formula & symmetry & system & functional & remark & result \\
\hline
Ca4P2Te & I-42d & electrons & HSE06+SOC & - & Seebeck coefficient at 900 K (doping 1e+18 per cm³) -811 μV/K; Seebeck coefficient at 900 K (doping 1e+19 per cm³) -612 μV/K; Seebeck coefficient at 900 K (doping 1e+20 per cm³) -414 μV/K; Seebeck coefficient at 900 K (doping 1e+21 per cm³) -220 μV/K \\
HgC$_{4}$N$_{3}$H$_{5}$Cl$_{2}$ & P2$_{1}$/m & electron transport & r2SCAN+SOC & - & Seebeck coefficient at 900 K (doping 1e+18 per cm³) -670 μV/K; Seebeck coefficient at 900 K (doping 1e+19 per cm³) -472 μV/K; Seebeck coefficient at 900 K (doping 1e+20 per cm³) -278 μV/K; Seebeck coefficient at 900 K (doping 1e+21 per cm³) -113 μV/K \\
BaMgBiF & P4/nmm & holes & HSE06+SOC & - & Seebeck coefficient at 900 K (doping 1e+18 per cm³) 516 μV/K; Seebeck coefficient at 900 K (doping 1e+19 per cm³) 384 μV/K; Seebeck coefficient at 900 K (doping 1e+20 per cm³) 200 μV/K; Seebeck coefficient at 900 K (doping 1e+21 per cm³) 92 μV/K \\
zinc dichloride (ZnCl$_{2}$) & I$\bar{4}$2d & electron transport & r2SCAN+SOC & - & Seebeck coefficient at 900 K (doping 1e+18 per cm³) -533 μV/K; Seebeck coefficient at 900 K (doping 1e+19 per cm³) -336 μV/K; Seebeck coefficient at 900 K (doping 1e+20 per cm³) -155 μV/K \\
Bi2WO6 & Cmc21 & electrons & r2SCAN+SOC & - & Seebeck coefficient at 900 K (doping 1e+18 per cm³) -646 μV/K; Seebeck coefficient at 900 K (doping 1e+19 per cm³) -448 μV/K; Seebeck coefficient at 900 K (doping 1e+20 per cm³) -252 μV/K \\
ZrGe2F8 & C2/m & holes & HSE06+SOC & - & Seebeck coefficient at 900 K (doping 1e+18 per cm³) 803 μV/K; Seebeck coefficient at 900 K (doping 1e+19 per cm³) 605 μV/K; Seebeck coefficient at 900 K (doping 1e+20 per cm³) 406 μV/K; Seebeck coefficient at 900 K (doping 1e+21 per cm³) 207 μV/K \\
YZnGe & P63/mmc & holes & r2SCAN+SOC & The undoped crystal's own electrons and holes change the coefficient by 10 μV/K or more up to 10²¹ per cm³ at 300 K, up to 10²¹ at 600 K and up to 10²¹ at 900 K, and the second set's often at heavier doping and lower temperature too. Those values, of which some even have their sign reversed, hang on the overlap, and on giving electrons and holes the same relaxation time. r2SCAN can close a real gap. HSE06 gives these bands no gap & Seebeck coefficient at 900 K (doping 1e+18 per cm³) -17 μV/K; Seebeck coefficient at 900 K (doping 1e+19 per cm³) -17 μV/K; Seebeck coefficient at 900 K (doping 1e+21 per cm³) -16 μV/K \\
B2C2Er & P4/mbm, #127 & positive charge carriers (holes) & HSE06 hybrid DFT & - & Seebeck coefficient at 900 K (doping 1e+18 per cm³) -12 μV/K; Seebeck coefficient at 900 K (doping 1e+19 per cm³) -12 μV/K; Seebeck coefficient at 900 K (doping 1e+20 per cm³) -12 μV/K; Seebeck coefficient at 900 K (doping 1e+21 per cm³) -12 μV/K \\
Sb$_{8}$Se$_{3}$S$_{9}$ & P$\bar{1}$ & hole-type charge carriers & HSE06 hybrid DFT & - & Seebeck coefficient at 900 K (doping 1e+18 per cm³) 725 μV/K; Seebeck coefficient at 900 K (doping 1e+19 per cm³) 527 μV/K; Seebeck coefficient at 900 K (doping 1e+20 per cm³) 330 μV/K; Seebeck coefficient at 900 K (doping 1e+21 per cm³) 144 μV/K \\
MgZr$_{4}$O$_{9}$ & C2/m & hole-type charge carriers & r2SCAN+SOC & The holes are so heavy that they may hop rather than move in bands, which the calculation assumes & Seebeck coefficient at 900 K (doping 1e+18 per cm³) 821 μV/K; Seebeck coefficient at 900 K (doping 1e+19 per cm³) 623 μV/K; Seebeck coefficient at 900 K (doping 1e+20 per cm³) 426 μV/K; Seebeck coefficient at 900 K (doping 1e+21 per cm³) 249 μV/K \\
Ca$_{4}$GeP$_{4}$ & P4$_{2}$/nmc & electron transport & HSE06+SOC & - & Seebeck coefficient at 900 K (doping 1e+18 per cm³) -376 μV/K; Seebeck coefficient at 900 K (doping 1e+19 per cm³) -350 μV/K; Seebeck coefficient at 900 K (doping 1e+20 per cm³) -169 μV/K \\
sodalite-type Sr$_{4}$Al$_{6}$O$_{12}$Te & - & hole-type charge carriers & HSE06+SOC & The holes are so heavy that they may hop rather than move in bands, which the calculation assumes & Seebeck coefficient at 900 K (doping 1e+18 per cm³) 785 μV/K; Seebeck coefficient at 900 K (doping 1e+19 per cm³) 586 μV/K; Seebeck coefficient at 900 K (doping 1e+20 per cm³) 387 μV/K; Seebeck coefficient at 900 K (doping 1e+21 per cm³) 180 μV/K \\
Mg$_{6}$CdZnO$_{8}$ & P4/mmm & electron transport & r2SCAN+SOC & - & Seebeck coefficient at 900 K (doping 1e+18 per cm³) -482 μV/K; Seebeck coefficient at 900 K (doping 1e+19 per cm³) -287 μV/K; Seebeck coefficient at 900 K (doping 1e+20 per cm³) -116 μV/K \\
CaAgSeF & P4/nmm & holes & HSE06+SOC & - & Seebeck coefficient at 900 K (doping 1e+18 per cm³) 745 μV/K; Seebeck coefficient at 900 K (doping 1e+19 per cm³) 547 μV/K; Seebeck coefficient at 900 K (doping 1e+20 per cm³) 351 μV/K; Seebeck coefficient at 900 K (doping 1e+21 per cm³) 166 μV/K \\
pirquitasite (silver zinc tin sulfide) & I$\bar{4}$ & electron transport & HSE06+SOC & - & Seebeck coefficient at 900 K (doping 1e+18 per cm³) -428 μV/K; Seebeck coefficient at 900 K (doping 1e+19 per cm³) -237 μV/K; Seebeck coefficient at 900 K (doping 1e+20 per cm³) -89 μV/K \\
Ba$_{2}$OsH$_{6}$ & Fm$\bar{3}$m & hole-type charge carriers & HSE06+SOC & - & Seebeck coefficient at 900 K (doping 1e+18 per cm³) 775 μV/K; Seebeck coefficient at 900 K (doping 1e+19 per cm³) 577 μV/K; Seebeck coefficient at 900 K (doping 1e+20 per cm³) 379 μV/K; Seebeck coefficient at 900 K (doping 1e+21 per cm³) 181 μV/K \\
SrBi$_{2}$B$_{4}$O$_{10}$ & P$\bar{1}$ & hole-type charge carriers & r2SCAN+SOC & - & Seebeck coefficient at 900 K (doping 1e+18 per cm³) 767 μV/K; Seebeck coefficient at 900 K (doping 1e+19 per cm³) 568 μV/K; Seebeck coefficient at 900 K (doping 1e+20 per cm³) 370 μV/K; Seebeck coefficient at 900 K (doping 1e+21 per cm³) 169 μV/K \\
BiScSe$_{3}$ & P2$_{1}$/m & hole-type charge carriers & HSE06+SOC & - & Seebeck coefficient at 900 K (doping 1e+18 per cm³) 426 μV/K; Seebeck coefficient at 900 K (doping 1e+19 per cm³) 389 μV/K; Seebeck coefficient at 900 K (doping 1e+20 per cm³) 200 μV/K; Seebeck coefficient at 900 K (doping 1e+21 per cm³) 71 μV/K \\
CdZnSn2As4 & I-4 & holes & HSE06+SOC & - & Seebeck coefficient at 900 K (doping 1e+18 per cm³) 13 μV/K; Seebeck coefficient at 900 K (doping 1e+19 per cm³) 400 μV/K; Seebeck coefficient at 900 K (doping 1e+20 per cm³) 239 μV/K; Seebeck coefficient at 900 K (doping 1e+21 per cm³) 103 μV/K \\
Ba$_{2}$YCu$_{5}$S$_{6}$ & C2/m & electron transport & HSE06+SOC & - & Seebeck coefficient at 900 K (doping 1e+18 per cm³) -614 μV/K; Seebeck coefficient at 900 K (doping 1e+19 per cm³) -416 μV/K; Seebeck coefficient at 900 K (doping 1e+20 per cm³) -220 μV/K; Seebeck coefficient at 900 K (doping 1e+21 per cm³) -79 μV/K \\
scheelite-type calcium selenate & - & hole-type charge carriers & HSE06+SOC & The holes are so heavy that they may hop rather than move in bands, which the calculation assumes & Seebeck coefficient at 900 K (doping 1e+18 per cm³) 895 μV/K; Seebeck coefficient at 900 K (doping 1e+19 per cm³) 696 μV/K; Seebeck coefficient at 900 K (doping 1e+20 per cm³) 498 μV/K; Seebeck coefficient at 900 K (doping 1e+21 per cm³) 300 μV/K \\
CuCo$_{4}$GaS$_{8}$ & F$\bar{4}$3m & hole-type charge carriers & HSE06+SOC & - & Seebeck coefficient at 900 K (doping 1e+18 per cm³) 768 μV/K; Seebeck coefficient at 900 K (doping 1e+19 per cm³) 572 μV/K; Seebeck coefficient at 900 K (doping 1e+20 per cm³) 375 μV/K; Seebeck coefficient at 900 K (doping 1e+21 per cm³) 184 μV/K \\
magnesium sulphide (MgS) & R3m & hole-type charge carriers & HSE06+SOC & - & Seebeck coefficient at 900 K (doping 1e+18 per cm³) 826 μV/K; Seebeck coefficient at 900 K (doping 1e+19 per cm³) 628 μV/K; Seebeck coefficient at 900 K (doping 1e+20 per cm³) 431 μV/K; Seebeck coefficient at 900 K (doping 1e+21 per cm³) 243 μV/K \\
hexagonal chromium disilicide & - & electron transport & HSE06+SOC & - & Seebeck coefficient at 900 K (doping 1e+18 per cm³) -754 μV/K; Seebeck coefficient at 900 K (doping 1e+19 per cm³) -606 μV/K; Seebeck coefficient at 900 K (doping 1e+20 per cm³) -410 μV/K; Seebeck coefficient at 900 K (doping 1e+21 per cm³) -225 μV/K \\
ScPSe$_{4}$ & P$\bar{1}$ & electron transport & r2SCAN+SOC & The undoped crystal's own electrons and holes change the coefficient by 10 μV/K or more up to 10¹⁸ per cm³ at 900 K, and the second set's often at heavier doping and lower temperature too. Those values hang on the gap, and on giving electrons and holes the same relaxation time. r2SCAN usually makes a gap too narrow. HSE06 gives these bands a gap of 1.72 eV & Seebeck coefficient at 900 K (doping 1e+18 per cm³) -627 μV/K; Seebeck coefficient at 900 K (doping 1e+19 per cm³) -461 μV/K; Seebeck coefficient at 900 K (doping 1e+20 per cm³) -265 μV/K; Seebeck coefficient at 900 K (doping 1e+21 per cm³) -91 μV/K \\
K3YF6 & P21/c & electrons & r2SCAN+SOC & - & Seebeck coefficient at 900 K (doping 1e+18 per cm³) -567 μV/K; Seebeck coefficient at 900 K (doping 1e+19 per cm³) -370 μV/K; Seebeck coefficient at 900 K (doping 1e+20 per cm³) -183 μV/K \\
Zn$_{2}$Sn$_{2}$Sb$_{3}$P & C2 & electron transport & r2SCAN+SOC & The undoped crystal's own electrons and holes change the coefficient by 10 μV/K or more up to 10¹⁹ per cm³ at 600 K and up to 10¹⁹ at 900 K, and the second set's often at heavier doping and lower temperature too. Those values hang on the gap, and on giving electrons and holes the same relaxation time. r2SCAN usually makes a gap too narrow. HSE06 gives these bands a gap of 0.55 eV & Seebeck coefficient at 900 K (doping 1e+18 per cm³) -102 μV/K; Seebeck coefficient at 900 K (doping 1e+19 per cm³) -209 μV/K; Seebeck coefficient at 900 K (doping 1e+20 per cm³) -179 μV/K; Seebeck coefficient at 900 K (doping 1e+21 per cm³) -93 μV/K \\
Sr$_{3}$Si$_{2}$P$_{4}$ & C2/c & hole-type charge carriers & HSE06+SOC & - & Seebeck coefficient at 900 K (doping 1e+18 per cm³) 711 μV/K; Seebeck coefficient at 900 K (doping 1e+19 per cm³) 513 μV/K; Seebeck coefficient at 900 K (doping 1e+20 per cm³) 316 μV/K; Seebeck coefficient at 900 K (doping 1e+21 per cm³) 130 μV/K \\
BaSrAuP & F$\bar{4}$3m & hole-type charge carriers & r2SCAN+SOC & The undoped crystal's own electrons and holes change the coefficient by 10 μV/K or more up to 10¹⁹ per cm³ at 900 K, and the second set's often at heavier doping and lower temperature too. Those values hang on the gap, and on giving electrons and holes the same relaxation time. r2SCAN usually makes a gap too narrow. HSE06 gives these bands a gap of 0.91 eV & Seebeck coefficient at 900 K (doping 1e+18 per cm³) 58 μV/K; Seebeck coefficient at 900 K (doping 1e+19 per cm³) 492 μV/K; Seebeck coefficient at 900 K (doping 1e+20 per cm³) 337 μV/K; Seebeck coefficient at 900 K (doping 1e+21 per cm³) 158 μV/K \\
GeAsSe & C2/m & electron transport & HSE06+SOC & - & Seebeck coefficient at 900 K (doping 1e+18 per cm³) -626 μV/K; Seebeck coefficient at 900 K (doping 1e+19 per cm³) -484 μV/K; Seebeck coefficient at 900 K (doping 1e+20 per cm³) -289 μV/K; Seebeck coefficient at 900 K (doping 1e+21 per cm³) -109 μV/K \\
Ba$_{2}$Mg$_{2}$P$_{3}$ & C2/m & electron transport & HSE06+SOC & - & Seebeck coefficient at 900 K (doping 1e+18 per cm³) -489 μV/K; Seebeck coefficient at 900 K (doping 1e+19 per cm³) -430 μV/K; Seebeck coefficient at 900 K (doping 1e+20 per cm³) -234 μV/K; Seebeck coefficient at 900 K (doping 1e+21 per cm³) -63 μV/K \\
barium calcium carbonate (BaCa(CO$_{3}$)$_{2}$) & P2$_{1}$/m & hole-type charge carriers & HSE06+SOC & - & Seebeck coefficient at 900 K (doping 1e+18 per cm³) 770 μV/K; Seebeck coefficient at 900 K (doping 1e+19 per cm³) 572 μV/K; Seebeck coefficient at 900 K (doping 1e+20 per cm³) 374 μV/K; Seebeck coefficient at 900 K (doping 1e+21 per cm³) 183 μV/K \\